r²SCAN+rVV10 run on Ba4P2O(0 1 0) surface (space group Cmce, no. 64), outermost layer Ba, subsurface P finished: outward shift δz of outer Ba atoms with respect to mid-slab = -0.02 Å
DFT-r2SCAN run on Na3ThP3O11(0 0 1) surface (space group P-1, no. 2), outermost layer a half layer of O, subsurface Na finished: outward shift δz of outer O atoms with respect to mid-slab = -0.13 Å
DFT-r2SCAN run on BiAgLa2S5(0 0 1) surface (space group Pnma, no. 62), outermost layer Ag, subsurface S finished: outward shift δz of outer Ag atoms with respect to mid-slab = -0.41 Å
DFT-r2SCAN run on Rh4LaBa(1 1 0) surface (space group F-43m, no. 216), outermost layer a half layer of Rh, subsurface BaLaRh2 finished: outward shift δz of outer Rh atoms with respect to mid-slab = -0.28 Å
DFT-r2SCAN run on Al2Ni3Mn(0001) surface (space group P-3m1, no. 164), outermost layer a half layer of Ni, subsurface Al finished: outward shift δz of outer Ni atoms with respect to mid-slab = -0.31 Å
r²SCAN+U run on VSc3O6(10-11) surface (space group R-3, no. 148), outermost layer a half layer of V, subsurface O finished: outward shift δz of outer V atoms with respect to mid-slab = 0.05 Å
r²SCAN+rVV10 run on ZrS2(0001) surface (space group R-3m, no. 166), outermost layer S, subsurface Zr, S and S finished: outward shift δz of outer S atoms with respect to mid-slab = 0.01 Å
DFT-r2SCAN run on ZrNiP2 (space group P4/nmm), (100) surface, ending in ZrNiP2 over ZrNiP2 finished: outward shift δz of outer Zr atoms with respect to mid-slab = -0.27 Å, outward shift δz of outer Ni atoms with respect to mid-slab = -0.11 Å, outward shift δz of outer P atoms with respect to mid-slab = 0.08 Å
DFT-r2SCAN run on Sc3RuGa2 (space group P4/mmm), (100) surface, ending in half a plane of Sc over RuGa2 finished: outward shift δz of outer Sc atoms with respect to mid-slab = -0.17 Å
r²SCAN+rVV10 run on K3BP2(0 0 1) surface (space group C2/c, no. 15), outermost layer K, subsurface P finished: outward shift δz of outer K atoms with respect to mid-slab = -0.14 Å
r²SCAN+rVV10 run on C10H8CoN2S2(0 0 1) surface (space group C2/c, no. 15), outermost layer H (out of CHS), subsurface H, C, CS (out of CHS) and C finished: outward shift δz of outer H atoms with respect to mid-slab = 0.08 Å
r²SCAN+rVV10 run on KSn2Br5 (space group I4/mcm), (001) surface, ending in half a plane of Sn2Br over 2 Br finished: outward shift δz of outer Sn atoms with respect to mid-slab = -0.21 Å, outward shift δz of outer Br atoms with respect to mid-slab = 0.76 Å
DFT-r2SCAN run on La2Zr2O7 (space group C2/m), (010) surface, ending in La over 2 O finished: outward shift δz of outer La atoms with respect to mid-slab = -0.17 Å
DFT-r2SCAN run on In2NiCa(1 0 0) surface (space group Cmcm, no. 63), outermost layer In2NiCa, subsurface In2NiCa finished: outward shift δz of outer Ca atoms with respect to mid-slab = -0.08 Å, outward shift δz of outer Ni atoms with respect to mid-slab = -0.20 Å, outward shift δz of outer In atoms with respect to mid-slab = 0.02 Å
DFT-r2SCAN run on AgMg2Sc2(1 0 1) surface (space group I4/mmm, no. 139), outermost layer a half layer of Ag, subsurface Mg finished: outward shift δz of outer Ag atoms with respect to mid-slab = -0.20 Å
DFT-r2SCAN run on Co2Al5 (space group P63/mmc), (0001) surface, ending in half a plane of Al over 3 Al finished: outward shift δz of outer Al atoms with respect to mid-slab = -0.07 Å
r²SCAN+rVV10 run on Sr4Te3S(0 1 0) surface (space group P2/c, no. 13), outermost layer 2 Te, subsurface 2 Sr finished: outward shift δz of outer Te atoms with respect to mid-slab = 0.06 Å
r²SCAN+rVV10 run on Bi6LaCa(1 1 2) surface (space group P4/mmm, no. 123), outermost layer Bi6LaCa, subsurface Bi6LaCa finished: outward shift δz of outer Bi atoms with respect to mid-slab = 0.01 Å, outward shift δz of outer Ca atoms with respect to mid-slab = -0.13 Å, outward shift δz of outer La atoms with respect to mid-slab = -0.32 Å
r²SCAN+rVV10 run on KN3H8(1 1 0) surface (space group C2221, no. 20), outermost layer H, subsurface H and NH3 finished: outward shift δz of outer H atoms with respect to mid-slab = 0.20 Å